Computed values

Au1 Ca2 Si3 (#69) | DFT (r2SCAN) | states at the Fermi level per eV per atom of its element (Ca 3d) 0.14 | states at the Fermi level per eV per atom of its element (Au 5d) 0.021 | states at the Fermi level per eV per atom of its element (Si 3p) 0.10
Ru2GaGe (Fm-3m) | DFT (r2SCAN) | states at the Fermi level per eV per atom of its element (Ru 4d) 0.76 | states at the Fermi level per eV per atom of its element (Ga 4s) 0.044 | states at the Fermi level per eV per atom of its element (Ga 4p) 0.11 | states at the Fermi level per eV per atom of its element (Ge 4s) 0.054 | states at the Fermi level per eV per atom of its element (Ge 4p) 0.095
AgF (Pm-3m) | DFT (r2SCAN) | states at the Fermi level per eV per atom of its element (Ag 4d) 0.022 | states at the Fermi level per eV per atom of its element (F 2p) 0.014
ZrPdPt (Cmcm) | DFT (r2SCAN) | states at the Fermi level per eV per atom of its element (Zr 4d) 0.78 | states at the Fermi level per eV per atom of its element (Pd 4d) 0.26 | states at the Fermi level per eV per atom of its element (Pt 5d) 0.15
Mg3 Pt4 Y2 (#14) | DFT (r2SCAN) | states at the Fermi level per eV per atom of its element (Y 4d) 0.53 | states at the Fermi level per eV per atom of its element (Pt 5d) 0.14
Hf1 Te1 (#187) | DFT (r2SCAN) | states at the Fermi level per eV per atom of its element (Hf 5d) 0.18 | states at the Fermi level per eV per atom of its element (Te 5s) 0.00 | states at the Fermi level per eV per atom of its element (Te 5p) 0.002
Cu2 Ga1 Se4 Sr1 (#121) | DFT (r2SCAN) | states at the Fermi level per eV per atom of its element (Sr 4d) 0.095 | states at the Fermi level per eV per atom of its element (Cu 3d) 0.66 | states at the Fermi level per eV per atom of its element (Ga 4s) 0.005 | states at the Fermi level per eV per atom of its element (Ga 4p) 0.061 | states at the Fermi level per eV per atom of its element (Se 4p) 0.50
Co1 Cu1 Hf1 Rh1 (#47) | DFT (r2SCAN) | states at the Fermi level per eV per atom of its element (Hf 5d) 0.14 | states at the Fermi level per eV per atom of its element (Co 3d) 0.84 | states at the Fermi level per eV per atom of its element (Rh 4d) 0.29 | states at the Fermi level per eV per atom of its element (Cu 3d) 0.072
Ga1 Ge5 Hf1 Mn6 (#183) | DFT (r2SCAN) | states at the Fermi level per eV per atom of its element (Hf 5d) 0.40 | states at the Fermi level per eV per atom of its element (Mn 3d) 0.44 | states at the Fermi level per eV per atom of its element (Ga 4s) 0.018 | states at the Fermi level per eV per atom of its element (Ga 4p) 0.17 | states at the Fermi level per eV per atom of its element (Ge 4s) 0.008 | states at the Fermi level per eV per atom of its element (Ge 4p) 0.12
As1 Ge3 Ir4 La2 (#115) | DFT (r2SCAN) | states at the Fermi level per eV per atom of its element (La 5d) 0.50 | states at the Fermi level per eV per atom of its element (La 4f) 0.058 | states at the Fermi level per eV per atom of its element (Ir 5d) 0.28 | states at the Fermi level per eV per atom of its element (Ge 4s) 0.028 | states at the Fermi level per eV per atom of its element (Ge 4p) 0.29 | states at the Fermi level per eV per atom of its element (As 4s) 0.012
Br1 Eu2 P1 (#166) | r2SCAN+rVV10 | states at the Fermi level per eV per atom of its element (Eu 5d) 0.058 | states at the Fermi level per eV per atom of its element (Eu 4f) 0.70 | states at the Fermi level per eV per atom of its element (P 3p) 0.051 | states at the Fermi level per eV per atom of its element (Br 4p) 0.015
Y4AuAl3 (P4/mmm) | DFT (r2SCAN) | states at the Fermi level per eV per atom of its element (Y 4d) 0.67 | states at the Fermi level per eV per atom of its element (Au 5d) 0.17 | states at the Fermi level per eV per atom of its element (Al 3p) 0.26
B6 Gd2 Re1 (#55) | DFT (r2SCAN) | states at the Fermi level per eV per atom of its element (Gd 5d) 0.17 | states at the Fermi level per eV per atom of its element (Gd 4f) 0.036 | states at the Fermi level per eV per atom of its element (Re 5d) 0.86 | states at the Fermi level per eV per atom of its element (B 2p) 0.12
AgTe2Se (I4mm) | r2SCAN+rVV10 | states at the Fermi level per eV per atom of its element (Ag 4d) 0.056 | states at the Fermi level per eV per atom of its element (Te 5s) 0.013 | states at the Fermi level per eV per atom of its element (Te 5p) 0.31 | states at the Fermi level per eV per atom of its element (Se 4p) 0.31
In1 Se6 Ta3 (#193) | r2SCAN+rVV10 | states at the Fermi level per eV per atom of its element (In 5s) 0.14 | states at the Fermi level per eV per atom of its element (In 5p) 0.089 | states at the Fermi level per eV per atom of its element (Ta 5d) 1.18 | states at the Fermi level per eV per atom of its element (Se 4p) 0.15
B2 TiRh (#221) | DFT (r2SCAN) | states at the Fermi level per eV per atom of its element (Ti 3d) 1.54 | states at the Fermi level per eV per atom of its element (Rh 4d) 0.97
CaAgZn4 (F-43m) | DFT (r2SCAN) | states at the Fermi level per eV per atom of its element (Ca 3d) 0.50 | states at the Fermi level per eV per atom of its element (Ag 4d) 0.089 | states at the Fermi level per eV per atom of its element (Zn 3d) 0.011
AuCu3-type ScPd3 | DFT (r2SCAN) | states at the Fermi level per eV per atom of its element (Sc 3d) 0.39 | states at the Fermi level per eV per atom of its element (Pd 4d) 0.48
Ag3 Cr8 Se16 Zn1 (#160) | DFT (r2SCAN) | states at the Fermi level per eV per atom of its element (Ag 4d) 0.23 | states at the Fermi level per eV per atom of its element (Zn 3d) 0.015 | states at the Fermi level per eV per atom of its element (Cr 3d) 0.22 | states at the Fermi level per eV per atom of its element (Se 4p) 0.44
Ni1 Pu1 (#63) | DFT (r2SCAN) | states at the Fermi level per eV per atom of its element (Pu 6d) 0.49 | states at the Fermi level per eV per atom of its element (Pu 5f) 2.12 | states at the Fermi level per eV per atom of its element (Ni 3d) 0.31
Mn2Ni9In (P4/mmm) | DFT (r2SCAN) | states at the Fermi level per eV per atom of its element (Mn 3d) 0.26 | states at the Fermi level per eV per atom of its element (Ni 3d) 0.51 | states at the Fermi level per eV per atom of its element (In 5s) 0.080 | states at the Fermi level per eV per atom of its element (In 5p) 0.23
SrAg4In8 (I4/mmm) | DFT (r2SCAN) | states at the Fermi level per eV per atom of its element (Sr 4d) 0.30 | states at the Fermi level per eV per atom of its element (Ag 4d) 0.048 | states at the Fermi level per eV per atom of its element (In 5s) 0.11 | states at the Fermi level per eV per atom of its element (In 5p) 0.26
Ge4 La2 Y3 (#14) | DFT (r2SCAN) | states at the Fermi level per eV per atom of its element (La 5d) 0.53 | states at the Fermi level per eV per atom of its element (La 4f) 0.056 | states at the Fermi level per eV per atom of its element (Y 4d) 0.60 | states at the Fermi level per eV per atom of its element (Ge 4s) 0.016 | states at the Fermi level per eV per atom of its element (Ge 4p) 0.26
In1 Rh2 Ti1 (#139) | DFT (r2SCAN) | states at the Fermi level per eV per atom of its element (Rh 4d) 0.25 | states at the Fermi level per eV per atom of its element (Ti 3d) 0.49 | states at the Fermi level per eV per atom of its element (In 5s) 0.013 | states at the Fermi level per eV per atom of its element (In 5p) 0.17
Ca1 Ni2 Sc2 (#127) | DFT (r2SCAN) | states at the Fermi level per eV per atom of its element (Ca 3d) 0.47 | states at the Fermi level per eV per atom of its element (Sc 3d) 0.83 | states at the Fermi level per eV per atom of its element (Ni 3d) 0.32
I1 N2 Ra2 (#15) | r2SCAN+rVV10 | states at the Fermi level per eV per atom of its element (Ra 6d) 0.26 | states at the Fermi level per eV per atom of its element (N 2p) 0.55 | states at the Fermi level per eV per atom of its element (I 5p) 0.013
Sc5 Sn3 (#140) | DFT (r2SCAN) | states at the Fermi level per eV per atom of its element (Sc 3d) 0.72 | states at the Fermi level per eV per atom of its element (Sn 5s) 0.005 | states at the Fermi level per eV per atom of its element (Sn 5p) 0.066
Co3 Ir3 Nb2 (#47) | DFT (r2SCAN) | states at the Fermi level per eV per atom of its element (Nb 4d) 0.33 | states at the Fermi level per eV per atom of its element (Co 3d) 0.70 | states at the Fermi level per eV per atom of its element (Ir 5d) 0.45
Fe2 Ga5 Ti4 (#10) | DFT (r2SCAN) | states at the Fermi level per eV per atom of its element (Ti 3d) 0.68 | states at the Fermi level per eV per atom of its element (Fe 3d) 0.48 | states at the Fermi level per eV per atom of its element (Ga 4s) 0.022 | states at the Fermi level per eV per atom of its element (Ga 4p) 0.21
Ga5 Ir4 Pt1 (#123) | DFT (r2SCAN) | states at the Fermi level per eV per atom of its element (Ir 5d) 0.25 | states at the Fermi level per eV per atom of its element (Pt 5d) 0.15 | states at the Fermi level per eV per atom of its element (Ga 4s) 0.061 | states at the Fermi level per eV per atom of its element (Ga 4p) 0.10
B2 PdZn (#221) | DFT (r2SCAN) | states at the Fermi level per eV per atom of its element (Pd 4d) 0.27 | states at the Fermi level per eV per atom of its element (Zn 3d) 0.007
Fe3 Ni2 Rh3 (#71) | DFT (r2SCAN) | states at the Fermi level per eV per atom of its element (Fe 3d) 0.33 | states at the Fermi level per eV per atom of its element (Ni 3d) 0.49 | states at the Fermi level per eV per atom of its element (Rh 4d) 0.20